| compound | symmetry | case | theory | remark | result | observed |
|---|---|---|---|---|---|---|
| RePtS2Se2 | Cm | - | r2SCAN+D3(BJ) | - | volume per atom 19.7 A^3/atom | - |
| Sc4IrAu | P4/mmm | on the lattice of Ti4IrAu | r2SCAN | doubtful: a missing or small moment may come from starting with too little spin, or none | largest on-site spin moment 0.000 μ_B | - |
| 15R-carborundum | - | uniaxial strain ∥ [1-100]: -1.6% | HSE06 | - | calculated minimum direct band gap 4.280 eV | unstrained SiC (cubic, F-43m): smallest direct gap 6.0 eV (300 K) |
| Co1 In1 Sn1 | F-43m | - | r2SCAN | - | DOS(EF) (with SOC) 0.67 per eV per atom | - |
| Ba1 La2 Te3 | Immm | - | HSE06 | - | calculated Eg 0.00 eV | - |
| Al1 Ca1 Ni2 | Pmma | - | r2SCAN, at 300 K with vibrations | - | vibrationally corrected r²SCAN volume at 300 K 17.05 A^3/atom | - |
| ordered PbZr0.75Ti0.25O3 | I4mm | - | r2SCAN | - | E_hull 40 meV/atom; E_coh 6.01 eV/atom; mass density 7.85 g/cm³; DFT+SOC formation energy -2.590 eV/atom | - |
| amorphous In66Al16Ga11Sn7 oxide | - | - | r2SCAN+rVV10 | a learned potential made the glass | vibrational specific heat (harmonic, T = 500 K) 0.470 J/g·K; vibrational specific heat (harmonic, T = 600 K) 0.485 J/g·K | - |